Calculated properties

With HSE06, we obtain for (BBrCl2)(BBr3) (space group Pm) a calculated minimum direct band gap of 5.21 eV and a calculated energy gap including spin-orbit interaction of 4.82 eV.

Calculations on BaLaO<sub>6</sub>I (space group #149) with SCAN+rVV10 yield a V/N of 17.5 Å3/atom.

With HSE06, we obtain for MnNi<sub>5</sub> (space group #65) (remark: without LO-TO splitting) a highest optical phonon frequency at Γ of 277 cm-1.

Calculations on Hf4Rh3Zn (space group I4/mmm) with r²SCAN yield a reflection dip wavelength λ<sub>dip</sub> of 420 nm and a reflectance at the dip of 35 %.

With PBEsol, we obtain for Sc<sub>2</sub>S<sub>2</sub>Te (space group #71) (+3% biaxial strain in the (100) plane) (remark: doubtful) a static dielectric constant ε<sub>0</sub> of 23.5.

With HSE06, we obtain for CuInSiSe<sub>4</sub> (space group #82) a calculated minimum direct band gap of 2.19 eV and a calculated energy gap including spin-orbit interaction of 2.14 eV.

Calculations on Ba2Y3Te6 (space group C2/m) with r²SCAN+rVV10 yield a rigidity modulus of 21.8 GPa, a Young's modulus E of 54.9 GPa, a Poisson's ratio (μ) of 0.26, a density of 5.32 g/cc, a hydrostatic bulk modulus of 37.9 GPa and an elastic anisotropy (universal index) of 1.4.

With r²SCAN+rVV10, we obtain for P6<sub>3</sub>/mmc ZrNi<sub>3</sub> (10-10) on top of P-3m1 ZrSe<sub>2</sub> (0001) (remark: this method failed a lab check: work of separation) an ideal work of separation (W<sub>sep</sub>) of 1.63 J m⁻².

Calculations on RaFe<sub>2</sub>S<sub>3</sub> (space group #38) with r²SCAN yield a formation energy per atom of -1.22 eV/atom.

Calculations on Sc<sub>3</sub>Ti<sub>4</sub>WN<sub>8</sub>(01-12) (space group #166) (sites: 2) with RPA, on RPBE's structures yield a CO adsorption energy E<sub>ads</sub> calculated within the random-phase approximation (RPA) of -1.31 eV.

With HSE06, we obtain for ordered In<sub>0.25</sub>Al<sub>0.75</sub>P (space group #38) (on the lattice of InAl3As4) a calculated minimum direct band gap of 2.312 eV.

Calculations on C14H8ClCuN4 (space group P2/c) with r²SCAN+rVV10 yield an electron effective mass perpendicular to the bc plane of 2.4 m_0, an electron effective mass along c of 9.9 m_0 and an electron m* (∥ b) of 18 m_0.

Calculations on BaAg<sub>2</sub>Br<sub>4</sub> (space group #122) with r²SCAN+rVV10 yield an avg. Bader charge (Ag) of 0.50 e, an avg. Bader charge (Ba) of 1.56 e and an avg. Bader charge (Br) of -0.64 e.

With HSE06, we obtain for rhombohedral Na1 O8 Pu3 Rb4 (space group R-3m) a calculated energy band gap of 0.57 eV.

With r²SCAN, we obtain for K<sub>2</sub>S<sub>2</sub>O<sub>8</sub> (space group #2) an effective hole mass along a direction 9 degrees from the crystallographic b axis of 18 m_0, an effective hole mass along a direction tilted 8° from the c axis of 41 m_0 and a valence-band hole effective mass at an angle of 2° to the reciprocal axis a* of 43 m_0.

With HSE06 with spin–orbit coupling, we obtain for mobile electrons in SrMgF<sub>4</sub> (space group #63) a maximum power factor per unit relaxation time (PF/τ) at room temperature of 3.2 ×10¹⁰ W/(m K² s), a maximum power factor per unit relaxation time (PF/τ) at 600 K of 8.8 ×10¹⁰ W/(m K² s) and a maximum power factor per unit relaxation time (PF/τ) at 900 K of 16 ×10¹⁰ W/(m K² s).